DFT results

At the r²SCAN level, Sr2Pt4Sb3As in P-4m2, tetragonal shows a 4d-projected local density of states at the Fermi level per eV per strontium atom of 0.36, a 5d-projected local density of states at the Fermi level per eV per platinum atom of 0.36, a 5s-projected local density of states at the Fermi level per eV per antimony atom of 0.061, a 5p-projected local density of states at the Fermi level per eV per antimony atom of 0.46, a 4s-projected local density of states at the Fermi level per eV per arsenic atom of 0.066 and a 4p-projected local density of states at the Fermi level per eV per arsenic atom of 0.47. According to r²SCAN, UV2Al20 in Fd-3m, cubic has a 6d-projected local density of states at the Fermi level per eV per uranium atom of 0.40, a 5f-projected local density of states at the Fermi level per eV per uranium atom of 2.10, a 3d-projected local density of states at the Fermi level per eV per vanadium atom of 0.92 and a 3p-projected local density of states at the Fermi level per eV per aluminum atom of 0.16. According to r²SCAN, Sr2Pt4Al3Sn in P-4m2, tetragonal has a 4d-projected local density of states at the Fermi level per eV per strontium atom of 0.41, a 5d-projected local density of states at the Fermi level per eV per platinum atom of 0.27, a 3p-projected local density of states at the Fermi level per eV per aluminum atom of 0.39, a 5s-projected local density of states at the Fermi level per eV per tin atom of 0.035 and a 5p-projected local density of states at the Fermi level per eV per tin atom of 0.61. According to r2SCAN+U, NiAu2ScO6 in C2/c, monoclinic has a 3d-projected local density of states at the Fermi level per eV per nickel atom of 0.28, a 5d-projected local density of states at the Fermi level per eV per gold atom of 0.23, a 3d-projected local density of states at the Fermi level per eV per scandium atom of 0.022 and a 2p-projected local density of states at the Fermi level per eV per oxygen atom of 0.34.